First-principles data

We ran r²SCAN with HSE06 band edges on Er vacancy in ErMoO4F (P21/c) (in the growth that favours it most) and found that its energy of formation for net charge +2 with the electron chemical potential at the VBM is 4.42 eV, its energy of formation for net charge +1 with the electron chemical potential at the VBM is 5.07 eV, its energy of formation for net charge 0 with the electron chemical potential at the VBM is 7.15 eV, its energy of formation for net charge -1 with the electron chemical potential at the VBM is 8.54 eV, its energy of formation for net charge -2 with the electron chemical potential at the VBM is 10.30 eV and its energy of formation for net charge -3 with the electron chemical potential at the VBM is 12.62 eV. We ran r²SCAN+rVV10 with HSE06 band edges on lithium substituting for cadmium (Li_Cd) in stannite Ag2CdSnS4 (at the chemical potential limit most favorable to the defect) and found that its energy of formation for net charge 0 with the electron chemical potential at the VBM is 0.90 eV and its energy of formation for net charge -1 with the electron chemical potential at the VBM is 0.99 eV. When fluorine substituting for selenium (F_Se) in CuTiPSe5 (P-1) (2i site at (0.28, 0.44, 0.67), under the growth conditions most favorable for the defect) is calculated with r²SCAN+rVV10 with HSE06 band edges, the energy of formation for net charge +1 with the electron chemical potential at the VBM is 0.99 eV, the energy of formation for net charge 0 with the electron chemical potential at the VBM is 1.40 eV and the energy of formation for net charge -1 with the electron chemical potential at the VBM is 2.04 eV. We ran r²SCAN with HSE06 band edges on aluminum substituting for beryllium (Al_Be) in Na2BeSiO4 (P21/c) (at the chemical potential limit most favorable to the defect) (remark: further charges may be stable) and found that its energy of formation for net charge +1 with the electron chemical potential at the VBM is -3.50 eV and its energy of formation for net charge -1 with the electron chemical potential at the VBM is 8.97 eV.